Simulation summary

| Crystal | Symmetry | Functional | Remark | Result |
|---|---|---|---|---|
| B<sub>2</sub>CS | P3m1 | LDA | doubtful: it relaxed to a cell whose proportions differ from the given one's by over 8% | volume of the unit cell 34.98 Å³; number of formula units Z 1 |
| Li3BiF6 | Cc | r2SCAN | - | volume of the unit cell (40 atoms) 413.6 Å³ |
| Al<sub>3</sub>As<sub>2</sub>Sb | Imm2 | WC | - | volume of the unit cell 303.7 Å³; number of atoms in the cell 12 |
| indium aluminum phosphide InAl<sub>6</sub>P<sub>7</sub> | Imm2 | GFN1-xTB (tight binding) | - | volume of the unit cell 620.9 Å³; number of atoms in the cell 28 |
| sodium iron nickel oxide Na<sub>3</sub>Fe<sub>3</sub>NiO<sub>8</sub> | R-3m | CHGNet 0.3.0 (machine-learned potential) | - | volume of the unit cell (hexagonal axes, Z = 3) 508.6 Å³ |
| OsPS | P21/c | r2SCAN | - | volume of the unit cell (12 atoms) 184.4 Å³ |
| (SF3)(BF4) | Pnma | HSE06+D3 | - | volume of the unit cell (36 atoms) 491.0 Å³; volume per atom 13.64 Å³ |
| cesium rubidium copper sulfide Cs<sub>2</sub>RbCuS<sub>2</sub> | P4<sub>2</sub>/mnm | r2SCAN+rVV10 | - | volume of the unit cell 460.1 Å³; number of atoms in the cell 12; volume per atom 38.34 Å³ |
| SnSi6C | P3m1 | r2SCAN | - | volume of the unit cell 153.9 Å³; number of atoms in the cell 8 |
| CaAuBi intermetallic | P4/nmm | WC | - | volume of the unit cell (6 atoms) 159.4 Å³; volume per atom 26.57 Å³ |
| Ir<sub>8</sub>Pd intermetallic | I4/mmm | PET-MAD-S 1.6 (machine-learned potential) | - | volume of the unit cell 257.9 Å³; number of formula units Z 2; volume per atom 14.33 Å³ |
| ORuS | Pmn2<sub>1</sub> | PBEsol | - | volume of the unit cell 71.62 Å³; number of formula units Z 2 |
| AgIn3As2S2 | P-4m2 | PBEsol | - | volume of the unit cell 208.0 Å³; number of atoms in the cell 8 |
| Pt<sub>3</sub>Li intermetallic | Pm-3m | PW91 | - | volume of the unit cell 58.42 Å³; number of formula units Z 1 |
| PdCo intermetallic | P-3m1 | PET-OMat-S (machine-learned potential) | - | volume of the unit cell 53.18 Å³; number of formula units Z 2; volume per atom 13.29 Å³ |
| zirconium vanadium oxide Zr<sub>18</sub>V<sub>2</sub>O<sub>41</sub> | P-1 | r2SCAN+U | - | volume of the unit cell (Z = 1) 707.6 Å³ |